| Crystal | Space group | Theory | min. E$_g$^dir (G0W0, r2SCAN start) [eV] | Offset of the smallest direct gap above the band gap in G0W0 starting from r2SCAN [eV] |
|---|---|---|---|---|
| LiBe3AlS5 | P1 | G₀W₀@r2SCAN | 5.36 | 0.37 |